Simulation summary

| Crystal | Space group | Case | Functional | Remark | Result |
|---|---|---|---|---|---|
| tetragonal GeS2 | #122 | - | r2SCAN | - | ab-plane hole mass 1.5 m_e; hole effective mass along c 1.3 m_e |
| monoclinic GaHCl2 | #15 | - | r2SCAN+rVV10 | - | B_0 9 GPa |
| tetragonal Ta-Mn compound Ta3Mn2 | #123 | - | r2SCAN | - | formation energy per atom -0.1 eV atom⁻¹ |
| monoclinic Ag2Al2TeS3 | #5 | Ni incorporated on the Al sublattice | r2SCAN with HSE06 band edges | further charges may be stable | emission FWHM at 300 K for electron capture in charge state 0 0.26 eV |
| monoclinic yttrium silver germanide (Y2AgGe2) | #12 | - | r2SCAN | - | principal EFG component V_zz at the Ag site -3.20 ×10²¹ V/m²; asymmetry parameter of the electric field gradient at Ag 0.67 |
| tetragonal hafnium zirconium oxide (HfZr3O8) | #121 | Nb incorporated on the Hf sublattice | r2SCAN with HSE06 band edges | - | (-1/0) charge transition level above the VBM 4.48 eV |
| film of Immm Li2PdO2(001) on P-3m1 BaMg2Bi2(10-11) | - | - | r2SCAN+rVV10 with HSE06 band edges | - | valence band offset of Li2PdO2 with respect to BaMg2Bi2 -2.99 eV; conduction band offset of Li2PdO2 with respect to BaMg2Bi2 -0.32 eV |
| cubic barium aluminum oxide (Ba3AlO) | #221 | (100) face, top layer a half-occupied layer of Ba2O, then BaAl | r2SCAN+rVV10 | - | out-of-plane displacement of outer oxygen atoms (positive away from the slab centre) -0.19 angstrom |
| D019 Ti3Ga | #194 | Ti 2p core level, reference: titanium, in space group 194 | r2SCAN | - | core-electron binding energy (CEBE) measured from the Fermi level 453.42 eV; BE shift -0.38 eV; initial-state contribution to the binding energy shift -0.36 eV; core-level shift due to final-state effects -0.01 eV |
| orthorhombic Ba-Bi compound Ba2Bi3 | #52 | - | r2SCAN+rVV10 | - | average Ba Bader charge 1.25 e; average Bi Bader charge -0.83 e |
| P4/mbm Hf3Si2(100)/Fm-3m tantalum nitride (100) junction | - | - | r2SCAN+rVV10 | - | ideal work of separation (W_sep) 3.04 J m-2; shortest nearest-neighbor distance across the interface 2.13 angstrom; contact potential difference (CPD) 0.271 eV |
| cubic W | #227 | +0.75% biaxial strain parallel to (001) | r2SCAN+rVV10 | - | mean density of states in a window of roughly ±0.2 eV centred on E_F 1.351 states/eV per atom |
| film of Fm-3m barium oxide (100) on F-43m TmNiSb(100) | - | - | r2SCAN+rVV10 with HSE06 band edges | 4f levels left out | valence band offset of BaO with respect to TmNiSb -2.89 eV; conduction band offset of BaO with respect to TmNiSb -0.05 eV |
| Sc4SnB2Se | P-6m2 | - | PBEsol | - | mean density of states in a window of roughly ±0.2 eV centred on E_F 0.624 states/eV per atom |
| rhombohedral Sr-Pd-Bi compound SrPd2Bi | #166 | - | r2SCAN+rVV10 | - | density of states at the Fermi level with spin-orbit coupling 0.60 per eV per atom |
| SbAlF6 | R-3 | - | HSE06 | - | minimum optical phonon frequency ω_min at the Γ point (imaginary modes negative) 72.50 cm-1 |
| (100)-oriented tetragonal La-Al-Sn compound La9AlSn2 surface | #123 | top layer 6 La, then La3AlSn2 | r2SCAN | - | work function Φ 3.3 eV |
| monoclinic cesium rubidium thallium bromide (Cs2Rb3TlBr6) | #12 | - | r2SCAN+rVV10 | - | average Cs Bader charge 0.83 e; average Rb Bader charge 0.84 e; average Tl Bader charge 0.69 e; average Br Bader charge -0.81 e |
| tetragonal gadolinium hafnium oxide (Gd3HfO) | #115 | - | HSEsol | - | magnetic moment per atom 0.0 μB per atom |
| cubic barium tantalum oxide (Ba3Ta4O12) | #229 | - | r2SCAN | - | B_0 204 GPa |
| trigonal scandium indium oxide (Sc4In2O9) | #165 | N incorporated on the O sublattice, defect at 6f (0.31, 0, 0.25), synthesis conditions under which it forms most readily | r2SCAN with HSE06 band edges | further charges may be stable | midgap formation energy 2.76 eV |
| rhombohedral Ga7AlP2As6 | #160 | In incorporated on the Ga sublattice (site 4 of 7), site fraction 1/21 | PBEsol | - | substitutional energy 0.3 eV |
| C4H6ClLiN2 | Pca21 | - | r2SCAN+rVV10 | - | number of 3p electrons per chlorine atom in filled states 5.8; centre of gravity of the occupied Cl 3p states with respect to the top of the valence band -0.64 eV |
| Ta3Ru | P4/mmm | - | r2SCAN | - | cell length a 3.201 angstrom; length of lattice vector c 6.553 angstrom; density 15.92 g/cm3; average distance from each atom to its closest neighbor 2.781 angstrom; average distance between Ta and its 8 nearest neighbours 2.804 angstrom |
| Y3Ru4Sb | R-3m | - | SevenNet-0 (machine-learned potential) | - | B_0 131 GPa |
| double perovskite Sr2YOsO6 | - | - | r2SCAN | - | B_0 153 GPa |
| P6_3/mmc InGaO3(11-20) contacted by Fm-3m platinum(110), lattice match 2 | - | - | r2SCAN+rVV10 with HSE06 band edges | this method failed a lab check: a barrier's change between two metals on one substrate | electron injection barrier 0.416 eV; hole injection barrier 2.88 eV |
| Cr2AlC | R3m | - | vdW-DF2 | - | mean density of states in a window of roughly ±0.4 eV centred on E_F 0.868 states/eV per atom |
| orthorhombic thallium copper thorium telluride (TlCuThTe3) | #63 | - | r2SCAN+rVV10 | - | d_NN(Cu–Te) 2.64 angstrom; d_NN(Th–Te) 3.08 angstrom; d_NN(Tl–Te) 3.46 angstrom |
| monoclinic CsHS2O6F2 | #15 | n-type conduction | HSE06 with spin–orbit coupling | - | (PF/τ)_max (300 K) 3.1 ×10¹⁰ W/(m K² s); (PF/τ)_max (600 K) 8.6 ×10¹⁰ W/(m K² s); (PF/τ)_max (900 K) 15 ×10¹⁰ W/(m K² s) |
| hexagonal Sc-Ni-Rh-Sn compound Sc3NiRh2Sn3 | #189 | - | r2SCAN | - | density of states at the Fermi energy 0.27 per eV per atom |
| La3Tl2Sn5 | Cmmm | - | r2SCAN | - | Im ε_inter at ħω = 3 eV 13; Im ε_inter at ħω = 5 eV 7.1 |